Calculated properties

Q: What does r2SCAN give for monoclinic InAlS$_{3}$ (space group Cm)?
A: The formation energy is -0.95 eV/atom.

Task: estimate the r²SCAN+rVV10 result for tetragonal NaVO$_{2}$F$_{2}$ (space group I4$_{1}$md).
Answer: formation energy -2.73 eV/atom

Q: What does r2SCAN give for Ba2HfTiO6 (space group Fm-3m)?
A: The formation energy is -3.53 eV/atom.

Task: estimate the r²SCAN+rVV10 result for trigonal Ca$_{2}$Tl$_{5}$N (space group P$\bar{3}$m1).
Answer: formation energy -0.43 eV/atom

Q: What does SevenNet-l3i5+D3(BJ) (machine-learned potential) give for HgCdS2 (space group P3m1)?
A: The formation energy is -0.45 eV/atom.

Q: What does r2SCAN give for trigonal Be$_{2}$Br$_{3}$F (space group P$\bar{3}$1m)?
A: The formation energy is -1.73 eV/atom.

Task: estimate the r²SCAN+rVV10 result for perovskite potassium vanadium trifluoride (space group Pm$\bar{3}$m).
Answer: formation energy -3.13 eV/atom

Experimentally, NbSi2 (P6422) has a formation enthalpy of -138 kJ/mol (298 K).
Task: estimate the r2SCAN result for C40 niobium disilicide (space group P6$_{4}$22) (remark: doubtful: it includes the strain energy of another functional's geometry).
Answer: formation energy -0.53 eV/atom

Q: What does r²SCAN+U give for monoclinic Li$_{3}$Co$_{4}$Cr$_{3}$O$_{10}$ (space group C2)?
A: The formation energy is -1.90 eV/atom.

Task: estimate the r2SCAN result for hexagonal MnPdSi (space group P$\bar{6}$2m).
Answer: formation energy -0.53 eV/atom

Task: estimate the r2SCAN result for tetragonal Ni$_{5}$GaP (space group P4/mmm).
Answer: formation energy -0.45 eV/atom

Task: estimate the r2SCAN result for RbK4AlO4 (space group Pmmn).
Answer: formation energy -1.82 eV/atom